First-principles data

cubic perovskite HgCsF3 (Pm-3m), (100) surface plane, top layer half a layer of CsF, then HgF2, from the bulk band edges | r2SCAN | surface ionization energy: 5.43 eV
LaBaBS4 (P21/m), (10-1) surface plane, top layer La, then 2 S, from the bulk band edges | HSE06 | surface ionization energy: 4.75 eV
FeSi64 (P-43m), (100) surface, ending in 8 Si over 8 Si, 8 Si, 8 Si, 8 Si, 8 Si and FeSi8, from the bulk band edges | r2SCAN | surface ionization energy: 4.91 eV
C18H16CdN14O2 (P-1), (2-10) surface plane, top layer H, then H3N, from the bulk band edges | HSE06 | surface ionization energy: 6.69 eV
chalcopyrite AgGaSe2 (I-42d), (110) surface | r2SCAN | surface ionization energy: 5.93 eV
In2Bi4S9 (P-3c1), (0001) surface plane, top layer In, then 3 S, from the bulk band edges | r2SCAN+rVV10 | surface ionization energy: 6.41 eV
CaAl2Si2-type Mg2BaAs2, (11-20) surface plane, film 11.2 angstroms in thickness | HSE06 | surface ionization energy: 4.33 eV
ZnCu2SiSeS3 (Cm), (001) surface plane, top layer half a layer of Cu, then Se, from the bulk band edges | HSE06 | surface ionization energy: 5.11 eV
CdTlBr3 (Pnma), (001) surface plane, film 7.6 angstroms in thickness | r2SCAN | surface ionization energy: 6.70 eV
GeSi7O16 (P3121), (01-11) surface plane, top layer 4 O, then Ge2Si10O16, from the bulk band edges | HSE06 | surface ionization energy: 10.30 eV
PtSnTe (P213), (210) surface, ending in Te over Pt, from the bulk band edges | r2SCAN | surface ionization energy: 4.89 eV
HfSr2S4 (Pbam), (111) surface plane, top layer 2 S, then Sr, from the bulk band edges | HSE06 | surface ionization energy: 4.78 eV
MnSnB2O6 (R-3), (01-12) surface plane, top layer half a layer of O, then half a layer of B2O2, half a layer of O and MnSn, from the bulk band edges | HSE06 | surface ionization energy: 7.81 eV
Al5AgSe8 (P-42m), (001) surface plane | r2SCAN | surface ionization energy: 5.29 eV
Sc4C3 (I-43d), (110) surface plane, top layer half a layer of C, then C and Sc, from the bulk band edges | r2SCAN | surface ionization energy: 3.53 eV
Sn2Pb3S2Se3 (R3m), (11-20) surface plane, film 4.2 angstroms in thickness | LDA | surface ionization energy: 4.88 eV
delafossite copper gallium oxide (R-3m), (01-15) surface plane, top layer half a layer of Cu, then O, from the bulk band edges | r2SCAN | surface ionization energy: 4.73 eV
alpha-KHF2 (I4/mcm), (100) surface, ending in F over KH, from the bulk band edges | r2SCAN | surface ionization energy: 8.71 eV
MnNiSe2 (P-3m1), (10-11) surface plane, top layer half a layer of Ni, then Se, from the bulk band edges | HSE06 | surface ionization energy: 5.64 eV
AgZnInTe3 (Cm), (010) surface, ending in AgZnInTe3 over AgZnInTe3, from the bulk band edges | r2SCAN+rVV10 | surface ionization energy: 4.95 eV
Mn2GeI6, 2D slab | PBEsol | ionization energy: 5.46 eV
Ba2NbWN5 (Cmc21), (010) surface, ending in half a plane of N over N and W, from the bulk band edges | r2SCAN | surface ionization energy: 5.42 eV
VY3O7 (C2221), (110) surface plane, top layer O, then O and O, from the bulk band edges | HSE06 | surface ionization energy: 7.22 eV
Ba3ZrSn2O9 (P-3m1), (01-12) surface, ending in half a plane of O over BaSnO, 2 O and BaZrO, from the bulk band edges | r2SCAN | surface ionization energy: 5.97 eV
ScCa2SbO6 (P21/c), (001) surface plane, top layer Ca2O2, then 2 O, from the bulk band edges | HSE06 | surface ionization energy: 5.82 eV
ScPS4 (scandium thiophosphate), V_S^{×} (site 4 of 4) in a sheet, cell size N_atoms = 36 | LDA (remark: doubtful) | ionization energy: 6.32 eV
MnAgO2 (C2/m), (010) surface plane, film 8.6 angstroms in thickness | HSE06 (remark: not the ground state) | surface ionization energy: 5.18 eV
Zr2PdAgF11 (C2/m), (11-1) surface plane, top layer F, then F and Zr, from the bulk band edges | HSE06 | surface ionization energy: 7.84 eV
MnCs2Te2 (Ibam), (010) surface plane | r2SCAN | surface ionization energy: 3.31 eV
SnSrGeO5 (C2/c), (100) surface plane | r2SCAN | surface ionization energy: 6.55 eV
Cu2MgSiSe2S2 (Fmm2), (112) surface, ending in MgSiSeS over Cu2SeS, from the bulk band edges | r2SCAN | surface ionization energy: 5.34 eV
ZnP4O11 (zinc ultraphosphate) (P-1), (01-1) surface plane, top layer O (out of 3 O), then 2 O (out of 3 O) and O, from the bulk band edges | r2SCAN | surface ionization energy: 9.43 eV